| compound | case | functional | result |
|---|---|---|---|
| hexagonal BeO(101̄0)/tetragonal SrBr₂(100) junction | - | r2SCAN+rVV10 | work of separation (WoS) 0.620 J m⁻²; shortest interatomic distance across the interface 2.29 Å; interface dipole potential -0.945 eV |
| chalcopyrite silver aluminum selenide | Pd atom occupying an Ag lattice site (Pd_{Ag}), 1 out of 10 | TASK | total spin magnetic moment of the cell 0.991 μB; largest atomic spin magnetic moment 0.628 μB |